Simulation summary

## Rh₃Cu₅ (space group #166)
r2SCAN results
second-order elastic constant C11: 327 GPa
second-order elastic constant C12: 156 GPa
second-order elastic constant C13: 125 GPa
second-order elastic constant C33: 305 GPa
second-order elastic constant C44: 64.8 GPa
second-order elastic constant C14: 33.6 GPa